First-principles data

We ran r2SCAN+rVV10 on K₃Bi₃SnS₈ (R3̄m) and found that its mean Bader effective charge QB of K is 0.81 e, its mean Bader effective charge QB of Bi is 1.38 e, its mean Bader effective charge QB of Sn is 1.70 e and its mean Bader effective charge QB of S is -1.04 e.

We ran r²SCAN on LaP₅O₁₄ (lanthanum pentaphosphate) (P2₁/c) and found that its mean Bader effective charge QB of La is 2.42 e, its mean Bader effective charge QB of P is 3.88 e and its mean Bader effective charge QB of O is -1.56 e.